Computed values

| Crystal | Space group | Theory | Result |
|---|---|---|---|
| SrRh4Sb12 | Im-3 | r2SCAN | states at Fermi level with spin-orbit coupling 0.49 per eV per atom |
| Hf4MnFe3 | P4/mmm | r2SCAN | states at Fermi level with spin-orbit coupling 0.57 per eV per atom; cohesive energy with spin-orbit coupling 5.25 eV/atom |
| Hf4GeC2P | P-6m2 | r2SCAN | states at Fermi level with spin-orbit coupling 0.29 per eV per atom |
| LaCo6Sn6 | P6/mmm | r2SCAN | states at Fermi level with spin-orbit coupling 0.56 per eV per atom |
| Cr5Os | P4/mmm | r2SCAN | states at Fermi level with spin-orbit coupling 0.54 per eV per atom; cohesive energy with spin-orbit coupling 4.12 eV/atom |
| BaSr3Au4 | Im-3m | r2SCAN | states at Fermi level with spin-orbit coupling 0.68 per eV per atom |
| TaNb14Fe | P4/mmm | r2SCAN | states at Fermi level with spin-orbit coupling 1.18 per eV per atom; cohesive energy with spin-orbit coupling 6.30 eV/atom |
| Ca4Ag3Bi | R-3m | r2SCAN | states at Fermi level with spin-orbit coupling 0.39 per eV per atom |
| RaLaBr4 | C2/c | r2SCAN+rVV10 | states at Fermi level with spin-orbit coupling 0.09 per eV per atom |
| Mn3Pd3Pt2 | Cmmm | r2SCAN | states at Fermi level with spin-orbit coupling 0.43 per eV per atom |
| La3ScSb5 | P63/mcm | r2SCAN+rVV10 | states at Fermi level with spin-orbit coupling 0.26 per eV per atom |
| TbPtSn | Pnma | r2SCAN | states at Fermi level with spin-orbit coupling 0.47 per eV per atom |
| TaMnGa | Imma | r2SCAN | states at Fermi level with spin-orbit coupling 0.31 per eV per atom |
| Mg2CuAu8 | Immm | r2SCAN | states at Fermi level with spin-orbit coupling 0.29 per eV per atom |
| SrMgPt | P-62m | r2SCAN | states at Fermi level with spin-orbit coupling 0.33 per eV per atom |
| NiIr2 | Pnma | r2SCAN | states at Fermi level with spin-orbit coupling 1.16 per eV per atom; cohesive energy with spin-orbit coupling 5.74 eV/atom |
| Sr2Pt2In3 | C2/m | r2SCAN | states at Fermi level with spin-orbit coupling 0.39 per eV per atom |
| Pt2InSn | Pmmn | r2SCAN | states at Fermi level with spin-orbit coupling 0.35 per eV per atom |
| BaTe5 | Cmmm | r2SCAN+rVV10 | states at Fermi level with spin-orbit coupling 0.51 per eV per atom |
| Sr2MgPd4Sn3 | P-4m2 | r2SCAN | states at Fermi level with spin-orbit coupling 0.52 per eV per atom |
| Cu4In3Sn | Pmm2 | r2SCAN | states at Fermi level with spin-orbit coupling 0.30 per eV per atom |
| Hf5TaC6 | C2/m | r2SCAN | states at Fermi level with spin-orbit coupling 0.16 per eV per atom; cohesive energy with spin-orbit coupling 7.99 eV/atom |
| A15 Nb3Sb | - | r2SCAN | states at Fermi level with spin-orbit coupling 0.33 per eV per atom |
| TlPu2S6 | Immm | r2SCAN | states at Fermi level with spin-orbit coupling 0.39 per eV per atom |